Simulation summary

[r2SCAN] orthorhombic NaMgSeCl (No. 26): optical permittivity ε_opt = 3.01, lowest zone-center optical phonon frequency = 20 1/cm, maximum zone-center phonon frequency with LO-TO splitting = 339 1/cm
[r²SCAN+rVV10] orthorhombic bismuth tellurobromide (No. 62): V/N = 34.3 Å³ per atom
[r2SCAN] tetragonal thallium copper bromide TlCuBr₄ (No. 83): theoretical density = 4.84 g/cm3, energy relative to the most stable decomposition products = 152 meV atom⁻¹, cohesive energy (E_coh) = 2.33 eV per atom
[PBEsol] In2AlAs3 (I-4m2) (remark: without LO-TO splitting): highest-frequency Γ mode without LO–TO splitting = 342 1/cm
[r2SCAN] rhombohedral Gd₂Re₂Ni₁₅ intermetallic (No. 166): theoretical density = 10.79 g/cm3, energy relative to the most stable decomposition products = 49 meV atom⁻¹, cohesive energy (E_coh) = 5.03 eV per atom, Fermi-level density of states = 1.00 per eV per atom
[PBEsol, harmonic] CsCl-type ErAu: maximum phonon frequency (PBEsol) = 133 1/cm, most negative phonon frequency in PBEsol (negative denotes imaginary, 0 if there are no imaginary modes) = 0 1/cm, PBEsol frequency of the lowest zone-center optical mode (imaginary given as negative) = 86 1/cm
[WC] zinc-blende CdTe (F-43m), -2.4% biaxial strain in the (001) plane: hole conductivity effective mass (directional harmonic mean) = 0.128 m_0; vs experiment: unstrained CdTe (F-43m): hole mass = 0.63 m_e
[revPBE+D3(BJ)] AgAl3 (Cmmm), neutral Al-on-Ag antisite, 32-atom cell, Ag-rich (remark: doubtful: it includes the strain energy of another functional's geometry): defect formation energy = 0.02 eV
[r²SCAN+rVV10] BiMgO2I (P4mm): theoretical density = 6.29 g/cm3, energy relative to the most stable decomposition products = 106 meV atom⁻¹, cohesive energy (E_coh) = 4.07 eV per atom
[PET-OMat-S (machine-learned potential)] trigonal tantalum niobium molybdenum phosphide TaNbMoP₃ (No. 156): bulk modulus = 195 GPa
[HSE06] monoclinic indium gallium aluminum nitride InGaAl₄N₆ (No. 8): computed minimum direct band gap = 3.635 eV
[r2SCAN] rhombohedral Ti₄CN₃ (No. 166): formation enthalpy = -1.72 eV per atom